We ran r²SCAN on RuFeYP2 in I-4m2 and found that its magnetization M is 0.00 μB per atom.
When melt-quenched amorphous 40.8In2O3-26.8SnO2-19.7WO3-12.7SiO2 (mol%) is calculated with r²SCAN with HSE06's shift (remark: a learned potential made the glass), the calculated Tauc gap is 3.185 eV and the refractive index at 633 nm is 2.013.
When YKO2 in R-3m is calculated with r²SCAN, the mean atoms-in-molecules (AIM) basin volume for K is 18.5 Å^3, the mean atoms-in-molecules (AIM) basin volume for Y is 12.8 Å^3 and the mean atoms-in-molecules (AIM) basin volume for O is 16.4 Å^3.
When C13H9ClF5N in Pc is calculated with r²SCAN+rVV10, the mean atoms-in-molecules (AIM) basin volume for C is 9.9 Å^3, the mean atoms-in-molecules (AIM) basin volume for H is 5.5 Å^3, the mean atoms-in-molecules (AIM) basin volume for N is 10.8 Å^3, the mean atoms-in-molecules (AIM) basin volume for Cl is 36.0 Å^3 and the mean atoms-in-molecules (AIM) basin volume for F is 15.2 Å^3.
When Sc2Se in Cmcm is calculated with r²SCAN, the V/N is 22.5 Å^3/atom.
When TlHf2C MAX phase is calculated with r²SCAN+SOC (remark: The undoped crystal's own electrons and holes change the coefficient by 10 μV/K or more up to 10²¹ per cm³ at 300 K, up to 10²¹ at 600 K and up to 10²¹ at 900 K, and the second set's often at heavier doping and lower temperature too. Those values hang on the overlap, and on giving electrons and holes the same relaxation time. r2SCAN can close a real gap. HSE06 gives these bands no gap), the Seebeck coefficient Sa of the undoped material at 300 K is 7 μV/K, the Seebeck coefficient Sa of the undoped material at 600 K is 13 μV/K, the Seebeck coefficient Sa of the undoped material at 900 K is 18 μV/K, the Seebeck tensor component Scc at 300 K without doping is 12 μV/K and the Seebeck tensor component Scc at 900 K without doping is -17 μV/K.
When Al3Cr4V2C3 in C2/c is calculated with r²SCAN, the mean atoms-in-molecules (AIM) basin volume for V is 10.1 Å^3, the mean atoms-in-molecules (AIM) basin volume for Cr is 11.2 Å^3, the mean atoms-in-molecules (AIM) basin volume for Al is 14.5 Å^3 and the mean atoms-in-molecules (AIM) basin volume for C is 9.7 Å^3.
When the (010) surface of C2H7FeO8P in P21/c (H termination above O, from the bulk band edges) is calculated with r²SCAN+U+rVV10, the surface electron affinity (EA) is 1.63 eV.
We ran r²SCAN on Ni4MnY in F-43m and found that its occupation n_4d per Y atom is 2.6, its occupied Y 4d band center relative to the Fermi level is -2.72 eV, its occupation n_3d per Mn atom is 5.5, its occupied Mn 3d band center relative to the Fermi level is -3.29 eV, its occupation n_3d per Ni atom is 8.9 and its occupied Ni 3d band center relative to the Fermi level is -1.94 eV.
We ran r²SCAN+U on Fe2SiO5 in I41/amd and found that its largest altermagnetic band splitting is 0.55 eV and its energy by which the lowest altermagnetic ordering is favored over its best non-AM competitor is 14.6 meV per magnetic atom.
When AgCo4Hf in F-43m is calculated with vdW-DF-cx, the near-Fermi-level density of states (DOS, window half-width ≈ 0.4 eV) is 1.253 states/eV per atom, the spin polarisation near the Fermi level is -60.67 % and the largest atomic spin magnetic moment is 1.278 μ_B.
We ran r²SCAN on Ca2Ni5Si4 in Fmmm and found that its volume-specific absorption cross-section σ_abs/V of a small sphere in H₂O (400–700 nm) is 21 μm²/μm³ and its volume-specific absorption cross-section σ_abs/V of a small sphere in H₂O (700–1350 nm) is 7.2 μm²/μm³.